{"compound": "YCo₃Si₇", "space_group": "R3̄c", "method": "DFT (r2SCAN)", "bulk modulus [GPa]": 166}
{"compound": "Zr₆C₂N", "space_group": "P3̄1m", "method": "HSE12s", "calculated band gap [eV]": 0.0}
{"compound": "TaAlSi", "space_group": "P2₁/m", "system": "-0.75% biaxial strain in the (010) plane", "method": "DFT-PBEsol", "density of states within about 0.4 eV of the Fermi level [states/eV per atom]": 0.369, "energy relative to the unstrained cell [meV/atom]": 1.166, "mean in-plane stress, positive in tension [GPa]": -1.458}
{"compound": "K₆CoSe₄", "space_group": "P6₃mc", "system": "at 300 K", "method": "r²SCAN+rVV10", "cubic forces at classical thermal displacements percent of harmonic": 28, "four phonon percent of heat carrying phonons scattering": 8, "tunnelling percent of conductivity": 18}
{"compound": "P63/mmc Os(0001) on Fddd TiSi2(010), fit 3", "method": "r²SCAN+rVV10", "work of separation [J/m²]": 4.98, "shortest distance across [Å]": 2.35, "contact potential [eV]": 0.807}
{"compound": "TaNbW6", "space_group": "Cmmm", "method": "DFT (r2SCAN)", "volume [Å³/atom]": 16}
{"compound": "VAsO2", "space_group": "C2/m", "method": "r²SCAN+U", "net moment [μB/atom]": 0.0}
{"compound": "La₃O₃S", "space_group": "R3̄", "method": "hybrid DFT (HSE06)", "electronic permittivity": 6.26, "refractive index": 2.50, "birefringence": 0.116, "reflectance below the gap": 0.184, "electronic polarisability [Å³ per formula unit]": 22.5}
{"compound": "Cd₄P₂I₃", "space_group": "Pbca", "system": "on the r2SCAN+rVV10 structure", "method": "HISS", "calculated band gap [eV]": 2.8}
{"compound": "Ti₈BiSb₂", "space_group": "C2/m", "method": "DFT (r2SCAN)", "remark": "metallic, and in good metals electrons carry most of the heat", "bulk over shear modulus": 2.20, "longitudinal sound speed [km/s]": 4.93, "transverse sound speed [km/s]": 2.63, "mean sound speed [km/s]": 2.93, "Debye temperature [K]": 328, "minimum lattice thermal conductivity [W/(m K)]": 0.80}
{"compound": "MoMn₂GaN", "space_group": "P4/mmm", "method": "DFT (r2SCAN)", "unscreened plasma energy of free electrons [eV]": 2.51, "lowest plasmon [eV]": 15.24, "sunlight absorbed by an opaque piece [%]": 46, "daylight through a 10 nm film [%]": 21, "mean interband ε2 from 800 to 2500 nm": 35}
{"compound": "InAlAs2", "space_group": "R3m", "system": "As on Al's site", "method": "r²SCAN+rVV10 with HSE06 band edges", "zero phonon line (electron capture at charge +1) [eV]": 0.89, "relaxation energy (electron capture at charge +1) [eV]": 0.19, "mean phonon energy (electron capture at charge +1) [meV]": 28, "lower bound on the Huang Rhys factor (electron capture at charge +1)": 6.7, "classical barrier to nonradiative capture (electron capture at charge +1) [eV]": 0.66, "emission peak if radiative (electron capture at charge +1) [eV]": 0.70}
{"compound": "magnesium diphosphate (Mg₂P₂O₇)", "space_group": "P2₁/c", "method": "DFT-PBEsol", "mean electron mass [m_e]": 0.45}
{"compound": "NdCoSi₂", "space_group": "Cmcm", "method": "DFT (r2SCAN)", "resistivity rise at 300 K [% per K]": 0.37, "resistivity at 77 K [μΩ cm]": 5.5, "resistivity of 8nm wire along best of three axes at 300 K [μΩ cm]": 29, "current weighted mean free path at 300 K [nm]": 4.2, "Drude lifetime at 300 K [fs]": 7.3, "electronic thermal conductivity by Wiedemann Franz at 300 K [W/(m K)]": 21}
{"compound": "TlLaIn₄I₄Br₄", "space_group": "I4̄", "method": "DFT (r2SCAN)", "calculated least direct gap [eV]": 2.67}
{"compound": "Y₂RuIrAl", "space_group": "Imm2", "method": "DFT (r2SCAN)", "field gradient Vzz (Y) [×10²¹ V/m²]": -7.50, "field gradient's asymmetry (Y)": 0.33, "field gradient Vzz (Ru) [×10²¹ V/m²]": -17.2, "field gradient's asymmetry (Ru)": 0.31, "quadrupole coupling size (Ru) [MHz]": 191, "highest NQR line (Ru) [MHz]": 56.2}
{"compound": "L12 TaRh₃", "system": "+2.4% uniaxial strain along [001], other dimensions held", "method": "hybrid DFT (HSE06)", "calculated band gap [eV]": 0.0}
{"compound": "CaBe₂P₂", "space_group": "P3̄m1", "method": "DFT (r2SCAN)", "mean Bader charge (Ca) [e]": 1.42, "mean Bader charge (Be) [e]": 1.61, "mean Bader charge (P) [e]": -2.32}
{"compound": "SiAs₂O₅", "space_group": "P2₁", "method": "HSEsol", "energy of formation [eV/atom]": -1.9}
{"compound": "half-Heusler TbNiSb", "method": "DFT (r2SCAN)", "remark": "4f levels left out", "gap slope with pressure [meV/GPa]": 6.4, "calculated gap slope with log volume [eV]": -0.63, "calculated least direct gap slope with log volume [eV]": -1.73, "hydrostatic bulk modulus [GPa]": 99.4}
{"compound": "YNiIrGe2", "space_group": "I-4m2", "method": "DFT (r2SCAN)", "plasma frequency [eV]": 3.76, "rms Fermi velocity [×10⁵ m/s]": 5.61, "resistivity times mean free path [×10⁻¹⁶ Ω m²]": 20.8, "lowest plasma frequency [eV]": 3.20, "highest plasma frequency [eV]": 4.67, "resistivity times mean free path along best axis [×10⁻¹⁶ Ω m²]": 14.4}
{"compound": "Ag₃ZrCl₇", "space_group": "Cm", "method": "r²SCAN+rVV10", "electrons per atom (filled shells, Ag 4d)": 9.9, "band centre from the valence band top (filled shells, Ag 4d) [eV]": -2.04, "electrons per atom (filled shells, Zr 4d)": 2.4, "electrons per atom (filled shells, Cl 3p)": 5.5, "band centre from the valence band top (filled shells, Cl 3p) [eV]": -2.93}
{"compound": "non-crystalline LaO₁.₀₇N₀.₂₉", "method": "r²SCAN+rVV10", "remark": "a learned potential made the glass; this method failed its lab check; its conductivities tend to be low", "Allen-Feldman thermal conductivity at 300 K [W/(m K)]": 0.677, "thermal diffusivity at 300 K [mm²/s]": 0.351}
{"compound": "Ba₂MgIn", "space_group": "Imm2", "method": "DFT (r2SCAN)", "magnetisation [T]": 0.007, "spin polarisation at Fermi level [%]": 22}
{"compound": "titanium triselenide (TiSe₃)", "space_group": "P2₁/m", "method": "r²SCAN+rVV10", "bulk modulus [GPa]": 39}
{"compound": "InSiAs", "space_group": "Imm2", "system": "interstitial fluorine atom (Fᵢ)", "method": "r²SCAN+rVV10, against HSE06's band edges", "defect's donor level, below the conduction-band bottom [eV]": 0.69, "defect's acceptor level, above the valence-band top [eV]": 0.48, "defect's deepest level, from the nearer band edge [eV]": 0.48}
{"compound": "Zr₄GeC₂As(112̄0)", "space_group": "P6̄m2", "system": "8.4 Å film", "method": "DFT (LDA)", "density of states within about 0.2 eV of the Fermi level [states/eV per atom]": 0.398}
{"compound": "Na₂MoO₂F₄", "space_group": "P2₁/c", "method": "DFT (r2SCAN)", "static permittivity": 5}
{"compound": "Pt₃SeS₂", "space_group": "P4₂/mmc", "method": "DFT (r2SCAN)", "energy of formation [eV/atom]": -0.5}
{"compound": "bismuth sulphate (Bi₂(SO₄)₃)", "space_group": "C2/c", "system": "neutral missing bismuth atom (V_Bi), Bi-rich", "method": "DFT (r2SCAN)", "unrelaxed formation energy [eV]": 9.68, "change of net moment [μB]": 1}
{"compound": "TaRuCoNi", "space_group": "Pmmm", "method": "DFT-PBEsol", "volume [Å³/atom]": 13}
{"compound": "PtSiS", "space_group": "Pbca", "method": "r²SCAN+rVV10", "lattice thermal conductivity in its best direction at 300 K by the Boltzmann equation in r2SCAN [W/(m K)]": 32.30}